Task: estimate the PET-OMAD-S (machine-learned potential) result for Cs3InCl6 (R-3).
Answer: ΔH_f -1.73 eV/atom

Q: What does DFT (r2SCAN) give for La3Zn2Si4 (C2/m)?
A: The real permittivity ε′ at 633 nm is -0.22 and the ε_2 at 633 nm is 16.

Q: What does r²SCAN+U give for RbNa2PuI6 (R3)?
A: The average Bader charge of Rb is 0.84 e, the average Bader charge of Na is 0.88 e, the average Bader charge of Pu is 1.82 e and the average Bader charge of I is -0.74 e.

Task: estimate the r²SCAN+U result for KCoB4O6F3 (P2_1/c).
Answer: magnetization 0.23 T

Task: estimate the DFT (r2SCAN) result for Hf3Ta2Co2 (C2/m) (under 8 GPa).
Answer: volume per atom 16.6 Å³/atom

Task: estimate the r²SCAN+rVV10 result for K2Mg2Se2S (C2/m).
Answer: mean K Bader volume 22.4 Å³, mean Mg Bader volume 6.5 Å³, mean Se Bader volume 47.9 Å³ and mean S Bader volume 39.0 Å³

Task: estimate the DD-RSH-CAM result for a nitrogen atom occupying an oxygen lattice site (N_O) (site 7 of 8) in LaCuW2O8 (P-1) (on 1 of 16 sublattice sites).
Answer: calculated energy gap between occupied and unoccupied states 3.819 eV, total spin moment per cell 1 Bohr magnetons and largest local magnetic moment (spin contribution) 0.884 Bohr magnetons

Task: estimate the DFT (r2SCAN) result for Nd3RuO7 (Amm2) (remark: 4f levels left out).
Answer: formation energy relative to the convex hull 0.0 meV per atom, volumetric mass density 6.97 g/cm³ and total magnetic moment μ_tot excluding 4f electrons 0.00 μB per formula unit

Q: What does PET-OMAD-S (machine-learned potential) give for Ag3AsSe4 (P-43m) (-2.4% biaxial strain in the (111) plane)?
A: The energy difference ΔE with respect to the unstrained lattice is 6.122 meV per atom and the mean in-plane stress σ_∥ (positive = tensile) is -1.561 GPa.

Q: What does r²SCAN+rVV10 give for Cmcm MgTi2O5(001) on I-42d ZnSnSb2(110)?
A: The work of separation is 0.43 J m-2, the closest atomic contact across the interface is 2.01 Å and the interfacial dipole energy is -2.07 eV.

Task: estimate the r²SCAN+DMFT at 600 K with a fixed double counting, paramagnetic result for Mn2Co21B6 (Fm-3m).
Answer: band gap of the paramagnetic state from DMFT 0.0 eV, max. local √⟨m_z²⟩ (DMFT) 3.53 Bohr magnetons and largest dynamically screened local magnetic moment along a single axis in the paramagnetic phase (DMFT) 3.29 Bohr magnetons

Task: estimate the AM05 result for Co2Cu3In5 (P3m1).
Answer: spin polarisation near the Fermi level -24.71 % and largest local magnetic moment (spin contribution) 0.786 Bohr magnetons